{"formula": "CdMgSSe", "sg": "#156", "case": "ε_biax = +3% in the (0001) plane, all other strains zero", "xc": "PBEsol", "lowest optical phonon at the zone centre (negative if imaginary) [cm⁻¹]": 29.11}
{"formula": "Ag4PdRh", "sg": "#47", "xc": "SevenNet-0 (machine-learned potential)", "lowest optical phonon at the zone centre (negative if imaginary) [cm⁻¹]": 35.15}
{"formula": "BiVSr3O8", "sg": "#160", "xc": "r²SCAN+D3(BJ)-ATM", "lowest optical phonon at the zone centre (negative if imaginary) [cm⁻¹]": -174.1, "mean electronic relative permittivity": 3.792, "long-wavelength refractive index (mean over directions)": 1.947, "birefringence (extraordinary less ordinary index)": -0.030}
{"formula": "rhombohedral boron nitride", "case": "under uniaxial strain of +1% in the [11-20] direction", "measured": "unstrained BN (cubic, F-43m): thermal conductivity 6 W/(cm K) (polycrystal); unstrained BN (hexagonal, P63/mmc): thermal conductivity 400 W/(m K) (in the basal plane, 298 K, bulk, approximate)", "xc": "r²SCAN+rVV10", "lowest optical phonon at the zone centre (negative if imaginary) [cm⁻¹]": 763.3, "mean lattice thermal conductivity at 300 K [W/(m K)]": 316.8, "lattice thermal conductivity across the c axis at 300 K [W/(m K)]": 469.2, "mean lattice thermal conductivity at 300 K with a single isotope of each element [W/(m K)]": 376.3}
{"formula": "YInO3", "sg": "Pnma", "case": "+3% biaxial strain in the (001) plane", "xc": "PBEsol", "lowest optical phonon at the zone centre (negative if imaginary) [cm⁻¹]": 68.65}
{"formula": "As2SSe2", "sg": "#166", "xc": "PET-OMAD-S+D3(BJ) (machine-learned potential)", "lowest optical phonon at the zone centre (negative if imaginary) [cm⁻¹]": 67.93}
{"formula": "BaRuAs2", "sg": "R-3m", "xc": "SevenNet-0 (machine-learned potential)", "remark": "doubtful: it relaxed to a cell whose proportions differ from the given one's by over 8%", "lowest optical phonon at the zone centre (negative if imaginary) [cm⁻¹]": 56.15}
{"formula": "Ge3Si", "sg": "Pmma", "case": "-1.5% biaxial strain in the (010) plane", "xc": "rVV10", "lowest optical phonon at the zone centre (negative if imaginary) [cm⁻¹]": 67.11}
{"formula": "triclinic CaGe2O5", "case": "under biaxial strain of -1% in the (100) plane", "xc": "PBEsol", "lowest optical phonon at the zone centre (negative if imaginary) [cm⁻¹]": 103.0}
{"formula": "PbGeAs2", "sg": "#122", "xc": "MACE-MPA-0 (machine-learned potential)", "remark": "doubtful: it relaxed to a cell whose proportions differ from the given one's by over 8%", "lowest optical phonon at the zone centre (negative if imaginary) [cm⁻¹]": 31.08}
{"formula": "Al2RhTi", "sg": "#187", "xc": "BEEF-vdW", "lowest optical phonon at the zone centre (negative if imaginary) [cm⁻¹]": 128.1}
{"formula": "BaAl2C2", "sg": "P-3m1", "xc": "PET-MAD-S 1.6 (machine-learned potential)", "lowest optical phonon at the zone centre (negative if imaginary) [cm⁻¹]": 110.6}